compound  space group  method  result  experiment
half-Heusler TaFeSb  F-43m  r²SCAN  ΔE_hull 0.0 meV per atom; cohesive energy E_c 5.24 eV atom⁻¹; density ρ 11.51 g cm⁻³; SOC-corrected formation energy -0.183 eV atom⁻¹  -
C15H9F5N2O2SSe  P-1  r2SCAN+rVV10  ΔE_hull 424 meV per atom; cohesive energy E_c 4.92 eV atom⁻¹; density ρ 1.99 g cm⁻³  -
spinel Y2ZnS4  -  r²SCAN  ΔE_hull 59 meV per atom; cohesive energy E_c 5.02 eV atom⁻¹; density ρ 3.73 g cm⁻³  -
AgHg(CO3)2  C2/c  r²SCAN  ΔE_hull 35 meV per atom; cohesive energy E_c 4.50 eV atom⁻¹; density ρ 5.86 g cm⁻³; SOC-corrected formation energy -0.933 eV atom⁻¹  -
thallium tribromide (TlBr3)  C2/m  r2SCAN+rVV10  ΔE_hull 0.0 meV per atom; cohesive energy E_c 2.28 eV atom⁻¹; density ρ 5.72 g cm⁻³; SOC-corrected formation energy -0.560 eV atom⁻¹  TlBr3 (phase not stated): formation enthalpy = -59 kcal/mol (298 K)
KLiPuSe3  Cmcm  r2SCAN+rVV10  ΔE_hull 17 meV per atom; cohesive energy E_c 3.96 eV atom⁻¹; density ρ 5.48 g cm⁻³; SOC-corrected formation energy -1.580 eV atom⁻¹  -
La3CoBi  Cmmm  r2SCAN+rVV10  ΔE_hull 64 meV per atom; cohesive energy E_c 4.57 eV atom⁻¹; density ρ 7.82 g cm⁻³; SOC-corrected formation energy -0.509 eV atom⁻¹  -
alpha-ferrous orthosilicate  -  r2SCAN+U  ΔE_hull 0.0 meV per atom; density ρ 4.37 g cm⁻³  density = 4.35 g/cm³ (fayalite, 293 K)
Zr(BH4)4  P-43m  r2SCAN+rVV10  ΔE_hull 0.0 meV per atom; cohesive energy E_c 3.46 eV atom⁻¹; density ρ 1.30 g cm⁻³  density = 1.13 g/cm³
Fr2AgAmBr6  Fm-3m  r2SCAN+rVV10  ΔE_hull 0.0 meV per atom; density ρ 5.88 g cm⁻³; SOC-corrected formation energy -1.680 eV atom⁻¹  -
Ba2BiOsO6  R-3  r²SCAN  ΔE_hull 0.0 meV per atom; cohesive energy E_c 5.20 eV atom⁻¹; density ρ 8.31 g cm⁻³; SOC-corrected formation energy -2.002 eV atom⁻¹  -
TlIn2VCl6  P21/c  r2SCAN+U+rVV10  ΔE_hull 89 meV per atom; density ρ 4.30 g cm⁻³; SOC-corrected formation energy -1.190 eV atom⁻¹  -
PbCd2Ni6Te3O18  P63/m  r2SCAN+U  ΔE_hull 0.0 meV per atom; density ρ 7.09 g cm⁻³; SOC-corrected formation energy -1.303 eV atom⁻¹  -
CaCoTeO5  C2/c  r2SCAN+U  ΔE_hull 16 meV per atom; density ρ 4.87 g cm⁻³; SOC-corrected formation energy -1.859 eV atom⁻¹  -
CsGdTe2  R-3m  r2SCAN+rVV10  ΔE_hull 0.0 meV per atom; cohesive energy E_c 4.16 eV atom⁻¹; density ρ 5.73 g cm⁻³; SOC-corrected formation energy -1.640 eV atom⁻¹  -
C4H12N4O7Zn  P-1  r2SCAN+rVV10  ΔE_hull 434 meV per atom; cohesive energy E_c 3.99 eV atom⁻¹; density ρ 2.08 g cm⁻³  -
Li4Co3Sn3Sb2O16  Cm  r2SCAN+U  ΔE_hull 31 meV per atom; density ρ 5.63 g cm⁻³; SOC-corrected formation energy -1.819 eV atom⁻¹  -
ZnAu2Br4  I-42m  r2SCAN+rVV10  ΔE_hull 200 meV per atom; cohesive energy E_c 2.48 eV atom⁻¹; density ρ 6.57 g cm⁻³; SOC-corrected formation energy -0.271 eV atom⁻¹  -
copper(II) fluorosulfate (CuS2O6F2)  P-1  r2SCAN+rVV10  ΔE_hull 0.0 meV per atom; cohesive energy E_c 4.13 eV atom⁻¹; density ρ 3.10 g cm⁻³  -
K6TeCl4  Cmcm  r2SCAN+rVV10  ΔE_hull 37 meV per atom; cohesive energy E_c 3.16 eV atom⁻¹; density ρ 2.26 g cm⁻³; SOC-corrected formation energy -1.955 eV atom⁻¹  -
Na3Cu(AsO4)(CO3)  P21/m  r2SCAN+U  ΔE_hull 0.0 meV per atom; density ρ 3.52 g cm⁻³  -
La3YO6  R-3  r²SCAN  ΔE_hull 4 meV per atom; cohesive energy E_c 7.02 eV atom⁻¹; density ρ 5.71 g cm⁻³  -
Y12SnSi4S28  P1  r²SCAN  ΔE_hull 5 meV per atom; cohesive energy E_c 5.26 eV atom⁻¹; density ρ 3.79 g cm⁻³; SOC-corrected formation energy -1.839 eV atom⁻¹  -
K6ICl5  C2/m  r2SCAN+rVV10  ΔE_hull 17 meV per atom; cohesive energy E_c 3.30 eV atom⁻¹; density ρ 2.30 g cm⁻³; SOC-corrected formation energy -2.169 eV atom⁻¹  -
PbBAsS4  P21  r2SCAN+rVV10  ΔE_hull 12 meV per atom; cohesive energy E_c 3.98 eV atom⁻¹; density ρ 4.42 g cm⁻³; SOC-corrected formation energy -0.414 eV atom⁻¹  -
Na5LuMo4O16  I41/a  r²SCAN  ΔE_hull 0.0 meV per atom; cohesive energy E_c 5.40 eV atom⁻¹; density ρ 4.27 g cm⁻³  -
potassium hexafluorovanadate(V) (KVF6)  R-3  r²SCAN  ΔE_hull 0.0 meV per atom; cohesive energy E_c 4.44 eV atom⁻¹; density ρ 3.04 g cm⁻³  -
Cs2CdH2Br6  C2/m  r2SCAN+rVV10  ΔE_hull 54 meV per atom; cohesive energy E_c 2.61 eV atom⁻¹; density ρ 4.28 g cm⁻³  -
RbZnSb  P-6m2  r2SCAN+rVV10  ΔE_hull 5 meV per atom; cohesive energy E_c 2.26 eV atom⁻¹; density ρ 4.58 g cm⁻³; SOC-corrected formation energy -0.486 eV atom⁻¹  -
AgCmTe2  P-421m  r2SCAN+rVV10  ΔE_hull 12 meV per atom; cohesive energy E_c 4.07 eV atom⁻¹; density ρ 8.34 g cm⁻³; M_tot 0.00 μB per formula unit; SOC-corrected formation energy -0.973 eV atom⁻¹  -
Rb2NaPuOF5  I4mm  r2SCAN+U  ΔE_hull 69 meV per atom; density ρ 5.11 g cm⁻³  -
Li3CuF6  Pna21  r²SCAN  ΔE_hull 0.0 meV per atom; cohesive energy E_c 3.99 eV atom⁻¹; density ρ 3.39 g cm⁻³  -